| Compound | Space group | Method | Remark | Result | experiment |
|---|---|---|---|---|---|
| AgInMg2Te4 | I-42m, tetragonal | r²SCAN+rVV10 | - | D_calc 4.86 g/cm3; signed distance to the hull of all other phases (positive above) 9 meV/atom; crystal binding energy relative to isolated atoms 3.10 eV per atom | - |
| MgPb2 | P63/mmc, hexagonal | rev-vdW-DF2 | - | D_calc 8.54 g/cm3; signed distance to the hull of all other phases (positive above) 41 meV/atom; Fermi-level density of states 0.50 per eV per atom | - |
| Ba2PdZn6 | P-3m1, trigonal | r2SCAN | - | D_calc 6.16 g/cm3 | - |
| Ga4GeLiO8 | R3m, rhombohedral | r2SCAN | - | D_calc 5.65 g/cm3; crystal binding energy relative to isolated atoms 4.76 eV per atom; Fermi-level density of states 0.09 per eV per atom | - |
| a-(Al2O3)0.385(HfO2)0.385(La2O3)0.154(SiO2)0.077 | - | r²SCAN+rVV10 | a learned potential made the glass | material density 5.508 g/cm3; tensile modulus 118.175 GPa; average coordination number of the cations 5.440; average bond length 2.071 angstrom; energy of formation from the elements -3.448 eV per atom | - |
| Sc8Te | I4/mmm | r2SCAN | - | D_calc 3.74 g/cm3 | - |
| HfN2Sr | P4/nmm, tetragonal | r2SCAN | - | D_calc 7.33 g/cm3; signed distance to the hull of all other phases (positive above) -93 meV/atom; crystal binding energy relative to isolated atoms 6.05 eV per atom | - |
| cubic strontium titanate | Pm-3m, cubic | r2SCAN | - | D_calc 5.11 g/cm3; signed distance to the hull of all other phases (positive above) -46 meV/atom; crystal binding energy relative to isolated atoms 6.45 eV per atom | density = 5.13 g/cm³ (isometric, single crystal) |